Computed values

CdB₂GeO₆ in R3̄, No. 148 / SevenNet-0 (machine-learned potential) / conventional cell volume (hexagonal axes): 303.5 Å³ / number of atoms in the cell: 30 / volume per atom: 10.12 Å³